{"compound": "(11-20)-oriented Hf2GaC surface", "space_group": "P63/mmc, No. 194", "system": "film 6.5 angstroms in thickness", "method": "HSE06", "remark": "doubtful: it includes the strain energy of another functional's geometry", "surface energy [J/m2]": 2.41}
{"compound": "amorphous Al0.9Ti0.1O1.55/4H-SiC", "method": "r2SCAN with hybrid band edges", "remark": "a learned potential made the glass", "hole barrier [eV]": 3.093}
{"compound": "Nb–Te–O glass (21.2 at.% Nb, 8.6 at.% Te and 70.2 at.% O)", "method": "r2SCAN+rVV10", "remark": "a learned potential made the glass; this method failed its lab check; its conductivities tend to be low", "Allen-Feldman thermal conductivity (600 K) [W/(m K)]": 0.772}
{"compound": "V5O6", "space_group": "C2/m, No. 12", "system": "element: Li", "method": "derived from the filling of voids (a learned potential's choice of filling)", "capacity on filling it with Li [mAh/g]": 75}
{"compound": "Mn3Pt", "space_group": "P-4m2", "method": "r2SCAN", "remark": "metallic, and in good metals electrons carry most of the heat", "electronic thermal conductivity by Wiedemann Franz at 300 K (PBEsol) [W/(m K)]": 8.2, "bulk over shear modulus": 1.97, "longitudinal sound speed [km/s]": 4.46, "transverse sound speed [km/s]": 2.45, "mean sound speed [km/s]": 2.74, "Debye temperature [K]": 333, "minimum lattice thermal conductivity [W/(m K)]": 0.87}
{"compound": "tetragonal scheelite BiVO4", "space_group": "I41/a", "method": "r2SCAN", "onset of strong absorption (10 per μm) [eV]": 2.522, "reflectance at 589 nm [%]": 24.28, "refractive index at 589 nm": 2.943, "refractive index at 193 nm": 2.591, "extinction coefficient at 193 nm": 1.794, "experiment": "BiVO4 (phase not stated): refractive index = 2.45 (at 670 nm, mean index)"}
{"compound": "K2NpO2Br4", "space_group": "C2/m", "method": "r2SCAN+rVV10", "energy above hull [meV/atom]": 22, "cohesive energy [eV/atom]": 4.16, "density [g/cm³]": 4.42, "formation energy with spin-orbit coupling [eV/atom]": -2.121}
{"compound": "Ag2MnBr5", "space_group": "Cm, No. 8", "method": "HSE06", "sizes of the largest moments within atomic spheres (Mn) [μB]": 4.48, "sizes of the largest moments within atomic spheres (Ag) [μB]": 0.15, "sizes of the largest moments within atomic spheres (Br) [μB]": 0.14}
{"compound": "GeWO5", "space_group": "P-1", "method": "r2SCAN+rVV10", "calculated band gap [eV]": 1.39}
{"compound": "Pd2S", "space_group": "P-3m1, No. 164", "method": "r2SCAN", "shear modulus [GPa]": 40, "Young's modulus [GPa]": 109}
{"compound": "K2MgC2O6", "space_group": "R-3m, No. 166", "method": "HSE06", "volume [Å³/atom]": 12.3}
{"compound": "CuAuNiSn2", "space_group": "P3m1, No. 156", "method": "r2SCAN", "formation energy [eV/atom]": -0.05}
{"compound": "AgAuTe2", "space_group": "P4/mmm, No. 123", "method": "r2SCAN", "mean Bader charge (Ag) [e]": 0.18, "mean Bader charge (Au) [e]": -0.21, "mean Bader charge (Te) [e]": 0.01}
{"compound": "SrAg2O3", "space_group": "Pmmn", "method": "r2SCAN", "remark": "metallic, and in good metals electrons carry most of the heat", "bulk over shear modulus": 2.41, "longitudinal sound speed [km/s]": 3.73, "transverse sound speed [km/s]": 1.93, "mean sound speed [km/s]": 2.16, "Debye temperature [K]": 259, "minimum lattice thermal conductivity [W/(m K)]": 0.68}
{"compound": "Ti3Nb", "space_group": "Pmmn, No. 59", "method": "r2SCAN", "longest distance from Ti to its first shell of neighbours [Å]": 3.048}
{"compound": "MnVTe3", "space_group": "P21/m", "method": "r2SCAN+rVV10", "states at the Fermi level per eV per atom of its element (Mn 3d)": 0.21, "states at the Fermi level per eV per atom of its element (V 3d)": 0.54, "states at the Fermi level per eV per atom of its element (Te 5s)": 0.013, "states at the Fermi level per eV per atom of its element (Te 5p)": 0.32}
{"compound": "Ga3O3(PO4)", "space_group": "R3m, No. 160", "system": "T/K = 600", "method": "r2SCAN", "lattice thermal conductivity [W/(m K)]": 3.0, "isotopically pure lattice thermal conductivity [W/(m K)]": 3.0, "lattice thermal conductivity in 100 nm grains [W/(m K)]": 2.5, "lattice thermal diffusivity [mm²/s]": 0.90, "isochoric heat capacity [MJ/(m³ K)]": 3.31, "heat capacity weighted anharmonic linewidth percent of frequency": 5.0}
{"compound": "TiTc", "space_group": "Pm-3m, No. 221", "method": "r2SCAN", "phonon energy below which half of the resistivity at 77 K lies [meV]": 21}
{"compound": "Nb2W2RuC5", "space_group": "P3m1, No. 156", "method": "PET-OMat-S (machine-learned potential)", "shear modulus (Hill average) [GPa]": 169.4, "Young's modulus (Hill average) [GPa]": 430.4, "elastic constant C11 [GPa]": 523.9, "elastic constant C12 [GPa]": 196.5, "elastic constant C13 [GPa]": 158.8, "elastic constant C33 [GPa]": 751.1}
{"compound": "Rb4NaNp3O12", "space_group": "I4/mmm, No. 139", "method": "r2SCAN+U", "field gradient Vzz (Rb) [×10²¹ V/m²]": 2.13, "field gradient's asymmetry (Rb)": 0.00, "quadrupole coupling size (Rb) [MHz]": 6.89, "highest NQR line (Rb) [MHz]": 3.44, "field gradient Vzz (Na) [×10²¹ V/m²]": 0.081, "field gradient's asymmetry (Na)": 0.00}
{"compound": "Li9Fe3O2F14", "space_group": "P-1, No. 2", "method": "r2SCAN+U", "volume [Å³/atom]": 10.1}
{"compound": "Zr4CN3", "space_group": "R-3m", "method": "r2SCAN, from the optical spectrum", "plasma energy of the free electrons [eV]": 7.00}
{"compound": "ZnMnCr2F8", "space_group": "C2/m, No. 12", "method": "r2SCAN+U", "bulk over shear modulus": 3.40, "longitudinal sound speed [km/s]": 5.61, "transverse sound speed [km/s]": 2.58, "mean sound speed [km/s]": 2.91, "Debye temperature [K]": 372, "minimum lattice thermal conductivity [W/(m K)]": 1.1}
{"compound": "Rb2PbNiCl6", "space_group": "Fm-3m", "method": "HSE06", "calculated band gap [eV]": 3.34}